Calculated properties

Crystal & Space group & Theory & Remark & E_f [eV/atom] \\
\hline
CsCuPTe₂Se & P2₁/c & r2SCAN & - & -0.5 \\
V₃PtN & C2/m & PBEsol & - & -0.8 \\
MgGa₅ & P6̄2m & PBEsol & - & 0.0 \\
Sr₃Pd₃In & Cmcm & r2SCAN & - & -0.7 \\
Ga₂Sb & P6₃/mmc & r2SCAN & - & 0.2 \\
Sr₄Ga₃Si & Pmm2 & r2SCAN & - & -0.5 \\
ZrNb₂Ru & Immm & r2SCAN & - & -0.3 \\
IrPdCuGa & F4̄3m & r2SCAN & - & -0.3 \\
Zr₂ON₂ & I4/mmm & r2SCAN & - & -2.4 \\
Ti₂FeRu & P4/mmm & r2SCAN & - & -0.5 \\
Ti2W3N5 & P-6m2 & optB88-vdW & doubtful: it includes the strain energy of another functional's geometry & -1.0 \\
Mg₂CdSe₂Te & Cmc2₁ & PET-MAD-S 1.6 (machine-learned potential) & - & -1.1 \\
Li₄C₄Bi & P3m1 & r2SCAN & - & -0.2 \\
Cs₄Np₃Si₄O₁₇ & C2/m & r²SCAN+U & - & -3.0 \\
IrP₂O₅ & P1 & r²SCAN+rVV10 & - & -1.7 \\
CsGdMgSe3 & Cmcm & r²SCAN+rVV10 & - & -1.8 \\
CrMo₂Te₂Se₄ & Pc & r²SCAN+rVV10 & - & -0.6 \\
CoRh₅S₈ & F4̄3m & r2SCAN & - & -0.6 \\
B₄AsP₃ & Pmn2₁ & r2SCAN & - & -0.4 \\
Nd₄N₂Se₃ & C2/c & r2SCAN & - & -2.0 \\
CsY₂Si₂Te₂ & P3̄m1 & r2SCAN & - & -1.1 \\
CuSn₂GaO₄ & C2/m & LDA & doubtful: it includes the strain energy of another functional's geometry & -1.5 \\
In4Se & I4/m & r²SCAN+rVV10 & - & -0.1 \\
La₂NiBi & Pnma & PBEsol & - & -0.7 \\